Mn2 Sn1 Te4 (space group Cmmm) by HSE06 (remark: not the ground state) -> net moment 0.00 μB/formula unit
Cs1 Pb1 Pt5 Te2 (space group Cmmm) by r²SCAN -> magnetic moment per formula unit 0.00 μB
Ba1 La1 Mn1 Te4 (space group P2$_{1}$/m) by r2SCAN+rVV10 -> magnetic moment per formula unit 0.00 μB
B1 F1 S1 (space group R3m) by rev-vdW-DF2 -> net magnetic moment 0.00 μB per formula unit
B4 Ca1 Ta1 (space group Pbam) by r²SCAN -> net moment 0.00 μB/formula unit
Bi1 Mn1 S2 (space group C2/m) by HSE06 (remark: another spin order may be lower) -> total spin moment 4.08 μB/formula unit
V2Tc (space group Cmmm) by r²SCAN -> net magnetisation per formula unit 0.00 μB
Al1 Ru1 Tm2 (space group P4/mmm) by r²SCAN (remark: 4f moments left out) -> magnetic moment 0.00 μB per formula unit
Cr5 Fe1 Mo4 (space group P4/mmm) by MS-PBEl (remark: another spin order may be lower) -> net moment 1.80 μB/formula unit
TlMoF4 (space group P4/mmm) by r2SCAN+U -> net magnetisation per formula unit 0.00 μB
TaNbO2I4 (space group Pmn21) by HSE06 -> total spin moment 0.00 μB per formula unit
Ru2 Sb1 Sc1 (space group Fm-3m) by r2SCAN+rVV10 -> total spin moment 0.00 μB per formula unit